First-principles data

| Compound | Space group | Functional | Remark | Result |
|---|---|---|---|---|
| monoclinic CaSr5Ba6 | C2/m | DFT-PBEsol | doubtful: it relaxed to a cell whose proportions differ from the given one's by over 8% | density of states N(E) averaged over approximately EF ± 0.4 eV 1.475 states/eV per atom |
| monoclinic MgPbK2Cl6 | P21/c | r2SCAN+rVV10 | - | average volume of potassium atoms by Bader partitioning 21.1 Å3; average volume of lead atoms by Bader partitioning 23.6 Å3; average volume of magnesium atoms by Bader partitioning 5.6 Å3; average volume of chlorine atoms by Bader partitioning 33.3 Å3 |